DFT results

We ran PBE on a sheet of TiSnSe4 and found that its heat of formation is -0.67 eV atom⁻¹.
When Pt2ZnAl3 (Pn-3m) is calculated with r2SCAN+rVV10, the heat of formation is -0.78 eV atom⁻¹.
When CsLaW2O8 (I-4) is calculated with r²SCAN, the heat of formation is -2.67 eV atom⁻¹.
We ran r²SCAN on CaPr3Ga2 (P-3m1) and found that its heat of formation is -0.45 eV atom⁻¹.
When Ca2MgSnS4 (P4/mmm) is calculated with vdW-DF-cx, the heat of formation is -1.60 eV atom⁻¹.
When CsBiTe2 (R-3m) is calculated with r2SCAN+rVV10, the heat of formation is -0.74 eV atom⁻¹.
When YScIr4B4 (F222) is calculated with r²SCAN, the heat of formation is -0.77 eV atom⁻¹.
When vacancy-ordered double perovskite Cs2PdBr6 (Fm-3m) is calculated with r²SCAN, the heat of formation is -1.19 eV atom⁻¹.